DFT results

Calculations on β-W(111)/rhombohedral Y$_{2}$C(0001) with r2SCAN+rVV10 yield a work of separation of 3.32 J/m², a shortest distance across of 3.14 Å and a contact potential of 0.47 eV.
Calculations on Ca2Zn5Ge3 in Ibam with DFT (r2SCAN) yield a plasma frequency of 3.27 eV, a rms Fermi velocity of 6.75 ×10⁵ m/s, a resistivity times mean free path of 33.3 ×10⁻¹⁶ Ω m², a lowest plasma frequency of 1.84 eV, a highest plasma frequency of 4.14 eV and a resistivity times mean free path along best axis of 21.4 ×10⁻¹⁶ Ω m².
With DFT (PBEsol), we obtain for ScIn$_{3}$BN$_{5}$ in R3m a formation energy of -0.19 eV/atom.
Calculations on KHgCoCl$_{5}$ in C2/c with r2SCAN+U+rVV10 yield a hole mass (at 7° from a) of 1.2 m_e and a hole mass (at 7° from the normal to the ab plane) of 3.2 m_e.
With DFT (r2SCAN), we obtain for ScRh$_{3}$B$_{4}$ in P6$_{3}$/m a field gradient Vzz (Sc) of -0.44 ×10²¹ V/m², a field gradient's asymmetry (Sc) of 0.00, a quadrupole coupling size (Sc) of 2.36 MHz, a highest NQR line (Sc) of 0.505 MHz, a field gradient Vzz (Rh) of 4.97 ×10²¹ V/m² and a field gradient's asymmetry (Rh) of 0.51.
With r2SCAN+U shifted to the HSE06 gap, we obtain for Na$_{2}$Fe$_{2}$NpO$_{6}$ in Cm a refractive index at long wavelengths of 2.13, an electronic permittivity of 4.53, a refractive index at 589 nm of 2.57, a birefringence at long wavelengths of 0.337, a birefringence at 589 nm of 0.912 and an onset of direct absorption at 1 per μm of 2.06 eV.
Calculations on B1 LaS with RPBE yield an elastic constant C33 of 174 GPa, an elastic constant C44 of 23.0 GPa and an elastic constant C66 of 23.0 GPa.
Calculations on Ca$_{2}$NiRh$_{3}$Ga$_{4}$ in P$\bar{4}$m2 with DFT (r2SCAN) yield a mean Bader basin volume (Ca) of 13.5 Å³, a mean Bader basin volume (Ni) of 16.1 Å³, a mean Bader basin volume (Rh) of 23.1 Å³ and a mean Bader basin volume (Ga) of 15.9 Å³.
Calculations on Sr2La2O5 in Cmce with DFT (r2SCAN) yield a mean on site force constant (Sr) of 115 N/m, a mean on site force constant (La) of 205 N/m and a mean on site force constant (O) of 103 N/m.
With DFT (r2SCAN), we obtain for Ti$_{4}$Nb$_{2}$Al$_{3}$C$_{3}$ in C2/c a field gradient Vzz (Nb) of 5.18 ×10²¹ V/m², a field gradient's asymmetry (Nb) of 0.13, a quadrupole coupling size (Nb) of 40.1 MHz and a highest NQR line (Nb) of 6.67 MHz.
Calculations on a native Te interstitial (Te$_{i}$) in ordered Mg$_{0.5}$Cd$_{0.5}$Te in Pmn2$_{1}$ with hybrid DFT (HSE06) (remark: further charges may be stable) yield a transition level above valence band (+1/0) of 0.22 eV, a transition level below conduction band (+1/0) of 2.13 eV, a transition level above valence band (0/-2) of 2.34 eV and a transition level below conduction band (0/-2) of 0.01 eV.
With DFT (r2SCAN), we obtain for (O$_{2}$)Zn$_{2}$F$_{5}$ in Cmmm a shear modulus of 27.1 GPa, a Young's modulus of 73.5 GPa, a Poisson ratio of 0.36, a density of 4.16 g/cm³, a hydrostatic bulk modulus of 86.0 GPa and a universal anisotropy index of 0.47.
Calculations on holes in TiO$_{2}$(B) in C2/m with r2SCAN + spin-orbit coupling (remark: The holes are so heavy that they may hop rather than move in bands, which the calculation assumes) yield a Seebeck coefficient at 900 K (doping 1e+18 per cm³) of 885 μV/K, a Seebeck coefficient at 900 K (doping 1e+19 per cm³) of 687 μV/K, a Seebeck coefficient at 900 K (doping 1e+20 per cm³) of 488 μV/K and a Seebeck coefficient at 900 K (doping 1e+21 per cm³) of 291 μV/K.
With r2SCAN+rVV10, we obtain for monoclinic RbK₂TlBr₄ in P2/m a bulk over shear modulus of 2.25, a longitudinal sound speed of 2.72 km/s, a transverse sound speed of 1.44 km/s, a mean sound speed of 1.61 km/s, a Debye temperature of 144 K and a minimum lattice thermal conductivity of 0.28 W/(m K).
With PET-OMat-S (machine-learned potential), we obtain for ordered Ta$_{0.5}$Nb$_{0.5}$V$_{2}$ in F$\bar{4}$3m a volume of 15.2 Å³/atom.
Calculations on interstitial H in BaRh2Si9 in C2/c with hybrid DFT (HSE06) yield a transition level above valence band (+1/0) of 0.34 eV and a transition level below conduction band (+1/0) of 0.00 eV.